First-principles data

We ran r²SCAN+D3(BJ) on AgNCO (Cm) and found that its energy difference ΔE with respect to the P21/m ordered configuration is 34.05 meV/atom.